First-principles data

| formula | space group | functional | result |
|---|---|---|---|
| Sr2MgBi2 | Cmc21 | r2SCAN+rVV10, harmonic | ratio of upper to lower edge energy of the lowest-energy phonon gap with the r2SCAN meta-GGA (taken as 1 if gapless) 1.11; phonon zero-point energy computed with the r2SCAN functional 20.3 meV/atom; entropy of lattice vibrations at 298 K at the r2SCAN level 227.0 J/(mol K) |
| Ti2C | P-3m1 | PBEsol+DMFT | coefficient of the T-linear term in the electronic heat capacity 4.941 mJ/(mol K²) |
| FeCoAs4 | P2/m | r2SCAN meta-GGA | energy above hull (E_hull) 18 meV/atom; cohesive energy (E_coh) 3.69 eV atom⁻¹; DOS at E_F 0.12 per eV per atom; Sommerfeld parameter γ from the bare DOS at E_F 1.68 mJ/(mol K²); ρ 7.49 g/cm3 |
| BaRh2Si2 | I4/mmm | r2SCAN meta-GGA | energy above hull (E_hull) 20 meV/atom; cohesive energy (E_coh) 5.39 eV atom⁻¹; DOS at E_F 0.23 per eV per atom; Sommerfeld parameter γ from the bare DOS at E_F 2.70 mJ/(mol K²); ρ 6.43 g/cm3 |